Simulation summary

Task: estimate the r2SCAN+rVV10 with HSE06 band edges result for antisite S on the As sublattice in As<sub>2</sub>SeS<sub>2</sub> (P2<sub>1</sub>/c, no. 14) (site 4e at 0.05 0.13 0.28) (remark: further charges may be stable).
Answer: (+1/-1) thermodynamic transition level above the valence band edge 0.97 eV and (+1/-1) thermodynamic transition level below the conduction band edge 0.82 eV

Q: What does r²SCAN give for RbLiV<sub>2</sub>O<sub>6</sub> (C2/c, no. 15)?
A: The E_above_hull is 34 meV per atom, the atomisation energy per atom is 5.39 eV atom⁻¹ and the density is 2.99 g/cm^3.